DFT-r2SCAN predicts that alpha-UNa₂O₄ has a unit-cell volume (Z = 2) of 193.5 Å³.
DFT (LDA) gives Rb₃CsF₄ (Pm3̄m, no. 221) a unit-cell volume of 172.4 Å³ and a number of formula units Z of 1.